Computed values

| formula | space group | theory | calculated electronic band gap [eV] |
|---|---|---|---|
| Al3N2As | I-4m2 | PBEsol | 0.0 |